{"formula": "trigonal PbCdTe2", "sg": "P3m1", "xc": "r2SCAN", "unit cell volume [Å³]": 163.5, "number of formula units Z": 1}
{"formula": "LiBaB9O15", "sg": "R-3c", "xc": "HSE06", "unit cell volume (hexagonal axes) [Å³]": 1806, "number of formula units Z": 6}
{"formula": "hexagonal LaAu5", "sg": "P6/mmm", "xc": "SCAN+rVV10", "volume of the conventional unit cell [Å³]": 122.1, "number of atoms in the cell": 6}
{"formula": "tetragonal Ta2W2Cu", "sg": "I4/mmm", "xc": "EAM (force field)", "unit cell volume (Z = 2) [Å³]": 158.5}
{"formula": "KNaS", "sg": "P4/nmm", "xc": "r2SCAN+D3(BJ)-ATM", "cell volume V (Z = 2) [Å³]": 151.2}
{"formula": "tetragonal HfNbRuZn", "sg": "I4/mmm", "xc": "PBEsol", "volume of the unit cell (16 atoms) [Å³]": 261.0}
{"formula": "monoclinic Ru3As4Te2", "sg": "P2_1/c", "xc": "r2SCAN", "unit cell volume (18 atoms) [Å³]": 339.8}
{"formula": "hexagonal Cu6AlGa", "sg": "P-6m2", "xc": "PET-MAD-S 1.6 (machine-learned potential)", "unit-cell volume (8 atoms) [Å³]": 96.67}
{"formula": "VWN3", "sg": "Cmcm", "xc": "r2SCAN", "volume of the conventional unit cell (40 atoms) [Å³]": 410.8}
{"formula": "rhombohedral Y2CoRu3", "sg": "R-3m", "xc": "r2SCAN+rVV10", "volume of the unit cell (hexagonal axes) [Å³]": 305.5, "number of formula units Z": 3}
{"formula": "tetragonal SrPtSnGe2", "sg": "I4mm", "xc": "r2SCAN", "unit cell volume (10 atoms) [Å³]": 225.6, "volume per atom [Å³]": 22.56}
{"formula": "orthorhombic InNbO3", "sg": "Pbca", "xc": "r2SCAN", "unit cell volume [Å³]": 606.8, "number of atoms in the cell": 40}
{"formula": "tetragonal TaSbO5", "sg": "I4mm", "xc": "MACE-MPA-0 (machine-learned potential)", "volume of the conventional unit cell (14 atoms) [Å³]": 265.6, "volume per atom [Å³]": 18.97}
{"formula": "gamma-Cu5Zn8", "xc": "PBE", "unit cell volume [Å³]": 701.1, "number of atoms in the cell": 52}
{"formula": "SrHfCuAs2", "sg": "I-4m2", "xc": "vdW-DF2", "cell volume V [Å³]": 244.9, "number of atoms in the cell": 10, "volume per atom [Å³]": 24.49}
{"formula": "triclinic lithium diarsenate (Li4As2O7)", "sg": "P-1", "xc": "r2SCAN", "unit-cell volume [Å³]": 303.2, "number of atoms in the cell": 26, "volume per atom [Å³]": 11.66}
{"formula": "tetragonal Cu2GaAlSe4", "sg": "I-4", "xc": "PBEsol+D3", "cell volume [Å³]": 342.5, "number of atoms in the cell": 16}
{"formula": "MnGeO3", "sg": "Pbca", "xc": "vdW-DF-cx", "unit cell volume [Å³]": 972.0, "number of formula units Z": 16, "volume per atom [Å³]": 12.15}
{"formula": "tetragonal AuAlTe2", "sg": "I-42d", "xc": "revM06", "volume of the unit cell (Z = 4) [Å³]": 479.7, "volume per atom [Å³]": 29.98}
{"formula": "BaCu2SnSe4", "sg": "Ama2", "xc": "r2SCAN", "cell volume V (Z = 4) [Å³]": 854.4, "volume per atom [Å³]": 26.70}
{"formula": "hexagonal AuBiO2", "sg": "P6_3/mmc", "xc": "r2SCAN", "volume of the conventional unit cell (8 atoms) [Å³]": 147.8}
{"formula": "trigonal CaZrP2O8", "sg": "P-3m1", "xc": "r2SCAN", "volume of the unit cell [Å³]": 158.2, "number of formula units Z": 1}
{"formula": "rhombohedral In3Ga2P3Sb2", "sg": "R3m", "xc": "PBEsol0+SOC", "cell volume (hexagonal axes) [Å³]": 782.4, "number of atoms in the cell": 30}
{"formula": "monoclinic Hg3PI3", "sg": "Pm", "xc": "PBEsol", "volume of the unit cell (7 atoms) [Å³]": 246.6}
{"formula": "(HClO)(BrClO)", "sg": "P21", "xc": "r2SCAN+D4", "volume of the conventional unit cell [Å³]": 271.3, "number of formula units Z": 2}
{"formula": "rhombohedral strontium orthovanadate (Sr3V2O8)", "sg": "R-3m", "xc": "revTPSS", "cell volume V (hexagonal axes) [Å³]": 554.4, "number of atoms in the cell": 39, "volume per atom [Å³]": 14.22}
{"formula": "Ba3SrGe2O6", "sg": "P-3m1", "xc": "PET-OMat-S (machine-learned potential)", "cell volume [Å³]": 231.9, "number of formula units Z": 1}
{"formula": "hexagonal CaPd5", "sg": "P6/mmm", "xc": "rVV10", "cell volume V [Å³]": 112.5, "number of formula units Z": 1, "volume per atom [Å³]": 18.75}
{"formula": "rhombohedral RbBiO2", "sg": "R-3m", "xc": "r2SCAN+SOC", "unit-cell volume (hexagonal axes, 12 atoms) [Å³]": 223.5}
{"formula": "Ni4N", "sg": "Pm-3m", "xc": "PBEsol", "cell volume V [Å³]": 49.75, "number of formula units Z": 1, "volume per atom [Å³]": 9.949}
{"formula": "USn3", "sg": "Pm-3m", "xc": "PBEsol", "remark": "not the ground state", "volume of the unit cell (4 atoms) [Å³]": 93.69}
{"formula": "tetragonal Ti2MoGa", "sg": "P4/mmm", "xc": "r2SCAN", "volume of the conventional unit cell (Z = 1) [Å³]": 62.96, "volume per atom [Å³]": 15.74}